At the HSE06 hybrid DFT level, AgPaVS4 (space group Imma) shows a calculated band-gap energy of 1.53 eV.
At the HSE06 hybrid DFT level, Na2LiHoCl6 (space group R3) (remark: 4f levels left out) shows a calculated band-gap energy of 6.81 eV.
At the HSE06 hybrid DFT level, CaGa2B2O7 (space group R32) (at 2 GPa) shows a calculated band-gap energy of 5.86 eV.
According to HSE06 hybrid DFT, F5 Mo1 Sr1 (space group #15) has a calculated band-gap energy of 4.08 eV.